First-principles data

Compound	Space group	Method	Largest eigenvalue of κ_lat (r2SCAN, phonon BTE, T = 300 K) [W m-1 K-1]
Sc₂SeS₂	Immm	r2SCAN+rVV10	13.30